Computed values

Within r²SCAN+rVV10, Sn$_{2}$KBr$_{5}$ (No. 140) (remark: without LO-TO splitting) is found to have a highest phonon wavenumber at q = 0 (without LO–TO splitting) of 178 cm^-1. In$_{3}$Tl$_{2}$NaCl$_{6}$ (No. 12) was studied in r²SCAN+rVV10, where its Bader volume averaged over Na sites equals 9.2 Å3, its Bader volume averaged over Tl sites equals 29.7 Å3, its Bader volume averaged over In sites equals 28.7 Å3 and its Bader volume averaged over Cl sites equals 31.0 Å3. Holes in MgSnAsP (Cc) was studied in r²SCAN with spin–orbit coupling, where its 300 K Seebeck coefficient when doped to 1e+18 carriers per cubic centimeter equals 452 μV K⁻¹, its 300 K Seebeck coefficient when doped to 1e+19 carriers per cubic centimeter equals 269 μV K⁻¹, its 300 K Seebeck coefficient when doped to 1e+20 carriers per cubic centimeter equals 136 μV K⁻¹ and its 300 K Seebeck coefficient when doped to 1e+21 carriers per cubic centimeter equals 58 μV K⁻¹. Within r²SCAN+rVV10, the RuAl(100)/InSe(0001) [P6$_{3}$/mmc] interface is found to have a shortest distance across the interface of 2.44 angstrom and a potential step due to the interface dipole of -0.60 eV. Within DFT (r2SCAN), a random substitutional alloy of Co$_{2}$MnGa$_{0.5}$Sb$_{0.5}$ (No. 225) is found to have a mixing enthalpy ΔH$_{mix}$ of -9.4 meV per atom, a regular solution parameter Ω of -0.151 eV per shared site, a spin magnetisation per atom of 1.28 μB per atom, a density of 9.03 g/cm3 and a unit-cell volume increase over the Vegard value of -0.1 %. SnTi$_{3}$Y$_{4}$O$_{14}$ (No. 166) was studied in DFT (r2SCAN), where its average QTAIM charge of Y equals 2.27 e, its average QTAIM charge of Ti equals 2.39 e, its average QTAIM charge of Sn equals 2.59 e and its average QTAIM charge of O equals -1.35 e. Ag$_{3}$GeF$_{9}$ (No. 15) was studied in DFT (r2SCAN), where its energy above the convex hull equals 37 meV per atom, its atomization energy per atom equals 3.36 eV atom⁻¹ and its density equals 4.91 g/cm3. In2AlGaSe4 (P1) (-0.8% biaxial strain in the (001) plane) was studied in DFT (r2SCAN), where its theoretical direct gap E$_{g}$,dir equals 1.452 eV. Within r²SCAN+U, Fe$_{2}$P$_{3}$O$_{12}$ (No. 167) is found to have a d(log moment)/d(log volume) of 0.03 and a bulk modulus (K) of 81.6 GPa. Within DFT (r2SCAN), RuP$_{3}$ (No. 2) (at a temperature of 600 K) is found to have a frequency at 50% cumulative lattice thermal conductivity of 98 cm^-1 and a frequency at 90% cumulative lattice thermal conductivity of 189 cm^-1. Rb2PO3F (Pnma) was studied in DFT (r2SCAN), where its average QTAIM charge of Rb equals 0.89 e, its average QTAIM charge of P equals 3.83 e, its average QTAIM charge of O equals -1.58 e and its average QTAIM charge of F equals -0.87 e. Au(001) on SrF$_{2}$(111) was studied in r²SCAN+rVV10 with HSE06 band edges, where its φ$_{Bn}$ equals 4.46 eV. Within DFT (r2SCAN), Pd$_{2}$CoSc$_{4}$ (No. 166) is found to have a bulk resistivity times mean free path along the axis where the product is largest of 20.2 ×10⁻¹⁶ Ω m². Mn$_{4}$CoO$_{8}$ (No. 12) was studied in r²SCAN+U, where its shear elastic modulus equals 60.0 GPa, its elastic modulus (E) equals 152 GPa, its transverse contraction ratio equals 0.27, its density equals 4.61 g/cm3, its bulk modulus (K) equals 95.8 GPa and its Ranganathan–Ostoja-Starzewski anisotropy index equals 2.2. Within HSE06+D3, Be4PoTe3 (Pmn21) is found to have a net spin moment of 0.0 μB per atom. Within r²SCAN+rVV10, ScAgBaSe$_{3}$ (No. 63) is found to have an Ag-projected ⟨ω$_{ph}$⟩ of 98 cm^-1, a Ba-projected ⟨ω$_{ph}$⟩ of 82 cm^-1, a Sc-projected ⟨ω$_{ph}$⟩ of 161 cm^-1 and a Se-projected ⟨ω$_{ph}$⟩ of 134 cm^-1. ZnCdCa$_{2}$Se$_{4}$ (No. 160) was studied in DFT (PBEsol) (remark: doubtful), where its mean electronic dielectric constant ε$_{∞}$ equals 5.755 and its direction-averaged n(0) equals 2.399. Within DFT (r2SCAN), Al$_{4}$GaPd$_{3}$Ca$_{2}$ (No. 115) is found to have a C$_{abs}$/V of a small sphere in water (400–700 nm) of 29 μm²/μm³ and a C$_{abs}$/V of a small sphere in water (700–1350 nm) of 3.5 μm²/μm³. Zn$_{3}$CdSe$_{2}$Te$_{2}$ (No. 6) ((010) plane strained biaxially by -2.4%) was studied in DFT (PBEsol), where its mean atomic volume equals 26 A^3/atom. Within hybrid DFT (HSE06), Ti$_{3}$NiEu$_{4}$O$_{12}$ (No. 2) is found to have a theoretical E$_{g}$^dir of 0.22 eV. Within r²SCAN+rVV10 with HSE06 band edges, Ta on Cu's site in Rb2CuTaSe4 (Fddd) (remark: further charges may be stable) is found to have a (+/0) defect level above the top of the valence band of 1.17 eV, a (+/0) defect level below the bottom of the conduction band of 1.74 eV, a (0/-) defect level above the top of the valence band of 2.78 eV and a (0/-) defect level below the bottom of the conduction band of 0.13 eV. Within DFT (r2SCAN), Pt$_{7}$MgAs$_{2}$ (No. 139) is found to have a zz component of the Mg electric-field-gradient tensor in its principal axis system of -0.05 ×10²¹ V/m², an asymmetry parameter of the electric field gradient at Mg of 0.00, a Mg quadrupolar coupling constant C$_{Q}$ (absolute value) of 0.238 MHz, a maximum magnesium nuclear quadrupole resonance (NQR) frequency of 0.071 MHz, a zz component of the As electric-field-gradient tensor in its principal axis system of 1.09 ×10²¹ V/m² and an asymmetry parameter of the electric field gradient at As of 0.00. ZnHgCuAgBr$_{6}$ (No. 5) was studied in r²SCAN+rVV10, where its bulk modulus equals 26 GPa. Within r²SCAN+rVV10, GdTlS$_{2}$ (No. 166) (at a temperature of 300 K) is found to have a phonon thermal conductivity (κ$_{ph}$) of 2.1 W/mK, a κ$_{L}$ (isotopically pure) of 2.1 W/mK, a phonon thermal conductivity for a grain size of 100 nm of 1.7 W/mK, a lattice thermal diffusivity (D$_{lat}$) of 1.4 mm²/s, an isochoric volumetric heat capacity of 1.50 MJ/(m³ K) and a heat-capacity-weighted phonon–phonon linewidth in per cent of frequency of 3.4.